Simulation summary

SnSb2Te4 (space group R-3m, No. 166), isolated sheet, 1 layer
functional: optB88-vdW
cleavage energy: 0.38 J/m2

Cu2WS4 (space group P-42m, No. 111), isolated sheet, 4 layers
functional: r2SCAN+D3(BJ)
cleavage energy: 0.35 J/m2

ZrTiTe4 (space group P2/m, No. 10), isolated sheet, 2 layers
functional: PBE+D3(BJ)
cleavage energy: 0.65 J/m2

PbSeO3 (space group P21/m, No. 11), isolated sheet, 1 layer
functional: rVV10
cleavage energy: 0.78 J/m2